monoclinic Ge8SSe3Te4 (Pm), neutral Te_Se defect (site 2 of 3), periodic cell with 32 atoms
functional: HSE06
calculated widest DOS gap near the Fermi level E_F: 0.656 eV
calculated HOMO-LUMO energy gap ΔE_HL: 0.656 eV

trigonal MgCdZn6O8 (P3m1)
functional: r2SCAN0
calculated widest DOS gap near the Fermi level E_F: 3.489 eV
calculated HOMO-LUMO energy gap ΔE_HL: 3.489 eV